Calculated properties

DFT (PBE) gives hexagonal SiGe [No. 187] a unit cell volume of 175.9 Å³ and a number of formula units Z of 4.

MACE-MPA-0 (machine-learned potential) gives VMoP2 [P-6m2] a conventional cell volume of 110.7 Å³, a number of formula units Z of 2 and a volume per atom of 13.84 Å³.

DFT (PBEsol) predicts that orthorhombic Ca2BiTaO6 [No. 38] has a unit-cell volume of 419.0 Å³ and a number of atoms in the cell of 20.

DFT (r2SCAN) gives monoclinic BaAs3 [No. 12] a unit-cell volume (Z = 4) of 448.7 Å³.

DFT (r2SCAN) predicts that rhombohedral Ti3Mo2C3N2 [No. 166] has a unit cell volume (hexagonal axes, Z = 3) of 298.5 Å³.

DFT (r2SCAN) gives orthorhombic Ca3Ge2Si2 [No. 71] a volume of the conventional unit cell (Z = 2) of 320.0 Å³.

DFT (r2SCAN) gives tetragonal Hf2ZrNbN4 [No. 119] a unit cell volume (Z = 2) of 184.1 Å³.

r2SCANh predicts that cubic ReGa26As27 [No. 216] has a unit-cell volume of 4879 Å³ and a number of formula units Z of 4.

DFT (r2SCAN) predicts that hexagonal ZrSiC2 [No. 186] has a conventional cell volume of 106.4 Å³ and a number of formula units Z of 2.

DFT (r2SCAN) gives orthorhombic Pb3S4 [No. 55] a unit cell volume of 379.8 Å³ and a number of formula units Z of 2.

N12 predicts that tetragonal AgCuIn2S4 [No. 121] has a volume of the conventional unit cell (Z = 2) of 356.1 Å³.

PET-OMAD-S (machine-learned potential) predicts that hexagonal Pt3In2 [No. 194] has a unit cell volume of 370.1 Å³ and a number of atoms in the cell of 20.